Calculated properties

Compound	Space group	Method	Result
zinc germanium dinitride	R3m, rhombohedral	DFT (PBEsol)	unit cell volume (hexagonal axes, 12 atoms) 138.3 Å³; volume per atom 11.52 Å³
BaCaZnNSb	P2_1/m, monoclinic	WC	unit cell volume 245.2 Å³; number of formula units Z 2
orthorhombic BaCu2Se2	-	r2SCAN meta-GGA	volume of the conventional unit cell (20 atoms) 433.5 Å³
SrCaTi2O6	P4mm, tetragonal	MACE-MPA-0 (machine-learned potential)	cell volume 121.7 Å³; number of atoms in the cell 10
CdF2	P-3m1	PBE+D3(BJ)	unit cell volume (9 atoms) 122.7 Å³; volume per atom 13.63 Å³
HfVCSi	P4/mmm	r2SCAN meta-GGA	conventional cell volume (4 atoms) 56.57 Å³
zinc-blende CdSe	F-43m	DFT (PBEsol)	unit cell volume (Z = 4) 225.0 Å³
LiRhRuI6	Fdd2, orthorhombic	r²SCAN+rVV10	cell volume 2161 Å³; number of formula units Z 8
Sr5Tl3	I4/mcm	r²SCAN+rVV10	volume of the conventional unit cell 1231 Å³; number of atoms in the cell 32
Zr15TiSi16	Cm, monoclinic	r2SCAN meta-GGA	cell volume V 1120 Å³; number of formula units Z 2; volume per atom 17.50 Å³
SrCaCu2Cl8	I422, tetragonal	PET-OMat-S (machine-learned potential)	conventional cell volume 585.7 Å³; number of formula units Z 2
Zr2N2Te	Pnma	r²SCAN+rVV10	volume of the unit cell 325.4 Å³; number of formula units Z 4
Cr5Se4	I4/m, tetragonal	DFT (PBEsol)	conventional cell volume (18 atoms) 269.5 Å³; volume per atom 14.97 Å³
fluorite-type LuH2	Fm-3m	PET-MAD-S 1.6 (machine-learned potential)	unit-cell volume (Z = 4) 123.4 Å³
BaMgTiTe4	I-4, tetragonal	r²SCAN+rVV10	conventional cell volume (14 atoms) 513.5 Å³; volume per atom 36.68 Å³
Ba2NiScAsO3	P4/nmm, tetragonal	r2SCAN meta-GGA	unit cell volume (Z = 2) 282.7 Å³